First-principles data

Li6Si2O7 in P-421m | r2SCAN meta-GGA | conventional cell volume (30 atoms) 285.9 Å³
KAlS2 in I-42d | r2SCAN meta-GGA | conventional cell volume (Z = 4) 400.7 Å³